DFT results

1. Sc₄CPb₂ (#139): DFT (r2SCAN) unit cell volume (14 atoms) 302.3 Å³, volume per atom 21.59 Å³
2. CSi₂O₆ (#5): DFT (r2SCAN) cell volume (Z = 2) 184.7 Å³
3. FeSbAs (Pmn21): SevenNet-l3i5 (machine-learned potential) volume of the conventional unit cell (6 atoms) 106.0 Å³, volume per atom 17.67 Å³
4. Ba2CeZrO6 (P4/mmm): SevenNet-0 (machine-learned potential) volume of the unit cell 166.4 Å³, number of formula units Z 1, volume per atom 16.64 Å³
5. Ag₂Ni₃Zn (#123): PET-OMat-S (machine-learned potential) unit cell volume 80.59 Å³, number of atoms in the cell 6, volume per atom 13.43 Å³
6. Zn₄S₃O (#8): MACE-MPA-0 (machine-learned potential) volume of the conventional unit cell 288.0 Å³, number of atoms in the cell 16, volume per atom 18.00 Å³
7. HfGeO₄ (hafnium germanate) (#125): SevenNet-0 (machine-learned potential) unit cell volume 125.0 Å³, number of atoms in the cell 12, volume per atom 10.42 Å³
8. CsCl-type cesium bromide (#221): DFT (PBE) volume of the unit cell 84.74 Å³, number of atoms in the cell 2, volume per atom 42.37 Å³
9. sphalerite (zinc sulfide): r2SCAN+rVV10 unit-cell volume 154.7 Å³, number of atoms in the cell 8, volume per atom 19.34 Å³
10. Ba₃ZrRu₂O₉ (#164): DFT (PBE) unit cell volume (15 atoms) 205.5 Å³
11. ordered Ta₀.₇₅Nb₀.₂₅ (#63): DFT (r2SCAN) unit cell volume 288.8 Å³, number of atoms in the cell 16, volume per atom 18.05 Å³
12. PtAlPb (#216): PET-OMAD-S (machine-learned potential) conventional cell volume 250.4 Å³, number of atoms in the cell 12, volume per atom 20.86 Å³
13. LaTiO (#129): MACE-MPA-0 (machine-learned potential) cell volume V 105.9 Å³, number of atoms in the cell 6, volume per atom 17.65 Å³
14. Hf2GeO6 (C2/c): DFT (r2SCAN) unit cell volume 390.2 Å³, number of atoms in the cell 36
15. CaCu₂AlS₄ (#121): DFT (r2SCAN) cell volume 300.3 Å³, number of atoms in the cell 16
16. MgTe₂ (magnesium ditelluride) (#113): rev-vdW-DF2 conventional cell volume (Z = 2) 189.5 Å³
17. CdHg₃Zn₄S₈ (#156): Stillinger-Weber (force field) cell volume 356.5 Å³, number of atoms in the cell 16, volume per atom 22.28 Å³
18. KRbHg₇ (#156): DFT (PBEsol) cell volume V 254.7 Å³, number of formula units Z 1, volume per atom 28.30 Å³
19. SiS2-type beryllium chloride: r2SCAN+D3 volume of the unit cell 262.3 Å³, number of atoms in the cell 12
20. K₂Cu₂GeS₄ (#13): hybrid DFT (HSE06) volume of the conventional unit cell (Z = 2) 396.9 Å³
21. Zr₂Ni₂GeSi₃ (#6): DFT (PBEsol) unit-cell volume 120.1 Å³, number of formula units Z 1, volume per atom 15.01 Å³
22. Hf₃FeRh₂ (#123): optB86b-vdW unit cell volume 98.28 Å³, number of atoms in the cell 6, volume per atom 16.38 Å³
23. LiAlSi2P4 (I-4): hybrid DFT (HSE06) cell volume (16 atoms) 305.0 Å³
24. Sc₂TiSnN (#123): DFT (PBEsol) cell volume 80.90 Å³, number of atoms in the cell 5